DFT results

compound	symmetry	case	functional	result
Cs₂SrPa₂O₇	I4/mmm	-	r2SCAN	energy above the hull (EAH) 0.0 meV atom⁻¹; cohesive energy per atom 6.25 eV atom⁻¹; ρ_calc 6.66 g/cm3; formation energy with SOC -3.287 eV atom⁻¹
Mg₃PdO₂(BO₃)₂	C2/m	-	r2SCAN	Pd 4d orbital occupancy per atom 7.9; occupied Pd 4d band center relative to the valence band maximum -3.66 eV; B 2p orbital occupancy per atom 1.0; occupied B 2p band center relative to the valence band maximum -4.66 eV; O 2p orbital occupancy per atom 5.1; occupied O 2p band center relative to the valence band maximum -3.14 eV
Cu₂MgO₄	Pbcm	-	r2SCAN	enthalpy of formation -1.3 eV atom⁻¹
PdSiS₃(201̄) slab	C2/m	S termination above Pd	r²SCAN+rVV10	γ_surf 0.2 J m-2